monoclinic Y₆PTe₃S₂ (C2/m) was studied in r2SCAN+rVV10, where its elastic constant C46 equals 24.0 GPa.